r2SCAN+rVV10 predicts that C12H13NO5 (P-1) has a first-neighbor distance r(H–N) of 1.04 Å, a first-neighbor distance r(H–O) of 1.05 Å, a first-neighbor distance r(C–H) of 1.08 Å, a first-neighbor distance r(C–O) of 1.22 Å and a dNN(C–C) of 1.38 Å.
r2SCAN+U+rVV10 gives Rb3Ti2Br9 (Cmc21) a pressure coefficient of the band gap dE_g/dP of -77.5 meV/GPa, a theoretical band gap volume deformation potential of 1.29 eV, a theoretical rate of change of the minimum vertical gap with the natural logarithm of volume of 1.23 eV, a logarithmic derivative of the magnetic moment with respect to volume of 0.08 and a bulk modulus of 16.6 GPa.